Computed values

With r2SCAN and r2SCAN+rVV10, we obtain for Al2CuAgTe4 in I-42m (remark: signs depend on the cell's orientation) a lattice contribution to the linear electro-optic coefficient r63 of -0.10 pm/V and a lattice contribution to the linear electro-optic coefficient r41 of 0.00 pm/V.

With DFT-r2SCAN, we obtain for ordered Ba0.75Sr0.25MoO4 in P1 (remark: signs depend on the cell's orientation) a lattice contribution to the linear electro-optic coefficient r33 of 0.18 pm/V, a lattice contribution to the linear electro-optic coefficient r61 of -0.18 pm/V, a lattice contribution to the linear electro-optic coefficient r12 of -0.15 pm/V, a lattice contribution to the linear electro-optic coefficient r23 of -0.14 pm/V, a lattice contribution to the linear electro-optic coefficient r42 of -0.13 pm/V and a lattice contribution to the linear electro-optic coefficient r22 of 0.11 pm/V.

Calculations on Mg4Te3S in Pmn21 with r2SCAN and r2SCAN+rVV10 (remark: signs depend on the cell's orientation) yield a lattice contribution to the linear electro-optic coefficient r33 of -1.20 pm/V, a lattice contribution to the linear electro-optic coefficient r51 of 0.28 pm/V, a lattice contribution to the linear electro-optic coefficient r42 of 0.31 pm/V, a lattice contribution to the linear electro-optic coefficient r23 of 0.33 pm/V and a lattice contribution to the linear electro-optic coefficient r13 of 0.38 pm/V.

Calculations on barium chlorate in Fdd2 with DFT-r2SCAN (remark: signs depend on the cell's orientation) yield a lattice contribution to the linear electro-optic coefficient r33 of -1.96 pm/V, a lattice contribution to the linear electro-optic coefficient r42 of 1.51 pm/V, a lattice contribution to the linear electro-optic coefficient r51 of 1.36 pm/V, a lattice contribution to the linear electro-optic coefficient r23 of 0.88 pm/V and a lattice contribution to the linear electro-optic coefficient r13 of -0.43 pm/V.

With r2SCAN and r2SCAN+rVV10, we obtain for MgCdTe2 in Pmc21 (remark: signs depend on the cell's orientation) a lattice contribution to the linear electro-optic coefficient r33 of 0.51 pm/V, a lattice contribution to the linear electro-optic coefficient r23 of -0.45 pm/V, a lattice contribution to the linear electro-optic coefficient r51 of -0.36 pm/V, a lattice contribution to the linear electro-optic coefficient r13 of -0.30 pm/V and a lattice contribution to the linear electro-optic coefficient r42 of -0.20 pm/V.

With DFT-r2SCAN, we obtain for Bi2O3 in P-421c (remark: signs depend on the cell's orientation) a lattice contribution to the linear electro-optic coefficient r41 of 1.45 pm/V and a lattice contribution to the linear electro-optic coefficient r63 of -0.18 pm/V.

Calculations on ZnP2 in Pna21 with DFT-r2SCAN (remark: signs depend on the cell's orientation) yield a lattice contribution to the linear electro-optic coefficient r42 of 0.28 pm/V, a lattice contribution to the linear electro-optic coefficient r23 of -0.21 pm/V, a lattice contribution to the linear electro-optic coefficient r33 of -0.15 pm/V, a lattice contribution to the linear electro-optic coefficient r13 of 0.00 pm/V and a lattice contribution to the linear electro-optic coefficient r51 of -0.07 pm/V.

Calculations on zinc metagermanate in Amm2 with DFT-r2SCAN (remark: signs depend on the cell's orientation) yield a lattice contribution to the linear electro-optic coefficient r33 of -2.05 pm/V, a lattice contribution to the linear electro-optic coefficient r42 of -0.05 pm/V, a lattice contribution to the linear electro-optic coefficient r23 of 0.25 pm/V, a lattice contribution to the linear electro-optic coefficient r51 of 0.45 pm/V and a lattice contribution to the linear electro-optic coefficient r13 of 0.47 pm/V.

Calculations on Ag2CaSiS4 in I222 with DFT-r2SCAN (remark: signs depend on the cell's orientation) yield a lattice contribution to the linear electro-optic coefficient r63 of 2.08 pm/V, a lattice contribution to the linear electro-optic coefficient r41 of 1.37 pm/V and a lattice contribution to the linear electro-optic coefficient r52 of 0.79 pm/V.